Calculated properties

formula, space group, functional, result
In5SnBi3, P-43m, r2SCAN+rVV10, conventional cell volume 319.6 Å³; number of atoms in the cell 9; volume per atom 35.51 Å³
BaTe2, Pa-3, DFT (r2SCAN), conventional cell volume 566.4 Å³; number of atoms in the cell 12